1. ordered Rb$_{0.5}$K$_{0.5}$Ba$_{3}$ (P-6m2): DFT-LDA volume of the conventional unit cell 459.0 Å³, number of atoms in the cell 8
2. Hf2VSi2Ge (Cmmm): PET-OMat-S (machine-learned potential) volume of the conventional unit cell 199.0 Å³, number of formula units Z 2
3. Pb$_{3}$Ti$_{2}$O$_{7}$ (I4/mmm): r2SCAN+rVV10 volume of the conventional unit cell (Z = 2) 315.8 Å³
4. Y$_{2}$InVO$_{7}$ (Cm): DFT (PBE) volume of the conventional unit cell 350.4 Å³, number of atoms in the cell 22, volume per atom 15.93 Å³
5. strontium titanium trioxide (P4mm): PET-OMat-S (machine-learned potential) volume of the conventional unit cell 61.74 Å³, number of atoms in the cell 5
6. La3Ga4Si4 (C2/m): r2SCAN meta-GGA volume of the conventional unit cell 471.9 Å³, number of formula units Z 2
7. γ-copper monobromide: GFN1-xTB (tight binding) volume of the conventional unit cell (Z = 4) 196.0 Å³
8. Ni$_{3}$In$_{2}$Bi$_{2}$ (C2/m): CHGNet 0.3.0 (machine-learned potential) volume of the conventional unit cell 277.3 Å³, number of formula units Z 2
9. K2MgGeTe4 (I-42m): r2SCAN+rVV10 volume of the conventional unit cell (16 atoms) 520.8 Å³, volume per atom 32.55 Å³
10. La$_{7}$AgCu$_{16}$O$_{32}$ (P2): r2SCAN+U volume of the conventional unit cell (56 atoms) 668.6 Å³
11. HfAuZn$_{2}$ (Fm-3m): HSEsol+SOC volume of the conventional unit cell (Z = 4) 254.6 Å³
12. CuCrZrSe4 (Imma): r2SCAN meta-GGA volume of the conventional unit cell 613.2 Å³, number of formula units Z 4, volume per atom 21.90 Å³
13. CaLa2Rh2 (P4/mbm): r2SCAN meta-GGA volume of the conventional unit cell (Z = 2) 253.0 Å³
14. ErNbInC (P6$_{3}$mc): DFT (PBE) volume of the conventional unit cell 148.0 Å³, number of atoms in the cell 8
15. lutetium nickel borocarbide (I4/mmm): RPBE volume of the conventional unit cell 130.2 Å³, number of formula units Z 2
16. KAlSe$_{2}$ (C2): r2SCAN meta-GGA volume of the conventional unit cell (Z = 4) 549.2 Å³, volume per atom 34.33 Å³
17. Ba2AsBr (R-3m): vdW-DF-cx volume of the conventional unit cell (hexagonal axes, Z = 3) 448.1 Å³
18. Mg$_{6}$RhBi$_{2}$ (P-62m): r2SCAN meta-GGA volume of the conventional unit cell 204.9 Å³, number of atoms in the cell 9
19. ordered Al$_{0.75}$Ga$_{0.25}$Te (I-42m): DFT (PBEsol) volume of the conventional unit cell 415.2 Å³, number of atoms in the cell 16, volume per atom 25.95 Å³
20. L12 ZnPt$_{3}$ (Pm-3m): AM05 volume of the conventional unit cell 57.79 Å³, number of formula units Z 1, volume per atom 14.45 Å³
21. Sr2GeS4 (P21/m): vdW-DF2 volume of the conventional unit cell 379.2 Å³, number of formula units Z 2, volume per atom 27.09 Å³
22. Hf3TiC4 (Cmmm): DFT (PBEsol) volume of the conventional unit cell 186.8 Å³, number of atoms in the cell 16, volume per atom 11.68 Å³
23. BaMgGa (P4/nmm): AM05 volume of the conventional unit cell (Z = 2) 178.7 Å³
24. ordered Sr$_{0.8}$Ba$_{0.2}$S (I4/mmm): SOGGA11 volume of the conventional unit cell (20 atoms) 591.7 Å³
25. AlB$_{2}$P$_{2}$As (I-4m2): AM05 volume of the conventional unit cell (12 atoms) 179.9 Å³
26. CoIn8 (P-62m): PET-OMat-S (machine-learned potential) volume of the conventional unit cell (9 atoms) 220.9 Å³
27. BiSn$_{4}$Se$_{5}$ (I4): r2SCAN+rVV10 volume of the conventional unit cell (Z = 2) 548.2 Å³, volume per atom 27.41 Å³
28. LiGaAl (Cmmm): r2SCAN meta-GGA volume of the conventional unit cell 188.6 Å³, number of formula units Z 4
29. Nb$_{3}$IrRu$_{2}$ (P4/mmm): r2SCAN meta-GGA volume of the conventional unit cell 95.40 Å³, number of formula units Z 1
30. SrZnGa$_{2}$ (Cmcm): r2SCAN+D3(BJ) volume of the conventional unit cell 331.6 Å³, number of atoms in the cell 16, volume per atom 20.72 Å³
31. Ti3O5(OH)2 (C2/m): PBE+D3 volume of the conventional unit cell (48 atoms) 554.9 Å³
32. ordered GeS$_{0.5}$Se$_{0.5}$ (P2$_{1}$/c): r2SCAN+rVV10 volume of the conventional unit cell (16 atoms) 357.6 Å³